Computed values

Q: What does r2SCAN give for Sc2CoCu (#225)?
A: The density of states at the Fermi level is 0.53 per eV per atom.

Task: estimate the r2SCAN result for Sr2MnGaO5 (#46).
Answer: calculated smallest direct band-gap energy Eg,dir 1.41 eV

Q: What does r2SCAN+U give for a rutile manganous fluoride(100) slab (F-terminated, with Mn beneath, from the bulk band edges)?
A: The surface ionization potential (IP) is 7.0 eV.

Task: estimate the r2SCAN+rVV10 result for Rb4Pt2AsP (#38).
Answer: density of states at the Fermi level 0.19 per eV per atom

Q: What does HISS give for neutral V_As in Na3AlAs2 (#72) (48 atoms/cell) (remark: doubtful)?
A: The calculated widest gap in the density of states around EF is 0.732 eV.

Task: estimate the r2SCAN result for CaIr3Ge7 (#167).
Answer: real part of the dielectric function at 633 nm 15 and imaginary part of the dielectric function at 633 nm 19

Task: estimate the r2SCAN+U shifted to the HSE06 gap result for Mg2MnSbO6 (#11).
Answer: static index of refraction (electronic only) 1.98, electronic contribution to the dielectric constant 3.92, RI at 589 nm 2.04, optical anisotropy Δn in the long-wavelength limit 0.128, optical anisotropy Δn (589 nm) 0.170 and E_onset (direct absorption, α = 1/μm) 3.05 eV

Task: estimate the r2SCAN result for Sr2ScO3Cl (#129).
Answer: Fröhlich coupling constant α for electrons 3.40, electron-polaron binding energy Eb 154 meV, polaron effective mass m*p (electron) 1.3 m_0, hole Fröhlich parameter αh 6.90 and mean longitudinal optical phonon energy 43 meV